First-principles data

We ran r²SCAN+U on La$_2$ZnMnO$_6$ [P2$_1$/c] and found that its C$_{11}$ is 289 GPa, its C$_{12}$ is 120 GPa, its C$_{13}$ is 137 GPa, its C$_{22}$ is 231 GPa, its C$_{23}$ is 99.6 GPa and its C$_{33}$ is 255 GPa. We ran DFT-r2SCAN on LiPF$_6$ [R-3] and found that its C$_{15}$ is -2.8 GPa. We ran DFT-r2SCAN on SrCu2GeSe4 [Ama2] and found that its C$_{44}$ is 19.9 GPa, its C$_{55}$ is 26.5 GPa and its C$_{66}$ is 22.1 GPa. When K$_2$Pt(NO$_2$)$_4$Cl$_2$ [P2$_1$/c] is calculated with DFT-r2SCAN, the C$_{11}$ is 45.2 GPa, the C$_{12}$ is 3.7 GPa, the C$_{13}$ is 12.8 GPa, the C$_{22}$ is 21.2 GPa, the C$_{23}$ is 8.6 GPa and the C$_{33}$ is 36.9 GPa. We ran DFT-r2SCAN on Ti$_2$NiPt [Pmmn] and found that its C$_{44}$ is 90.1 GPa, its C$_{55}$ is 11.5 GPa and its C$_{66}$ is 105 GPa. We ran r²SCAN+rVV10 on PdAuTe$_4$ [P2/m] and found that its C$_{46}$ is 14.0 GPa. We ran r²SCAN+rVV10 on Ba3TaP3O [Pnma] and found that its C$_{44}$ is 9.7 GPa, its C$_{55}$ is 17.7 GPa and its C$_{66}$ is 13.3 GPa. We ran DFT-r2SCAN on YPt$_3$B [P4mm] and found that its C$_{11}$ is 272 GPa, its C$_{12}$ is 162 GPa, its C$_{13}$ is 158 GPa, its C$_{33}$ is 261 GPa, its C$_{44}$ is 49.9 GPa and its C$_{66}$ is 125 GPa.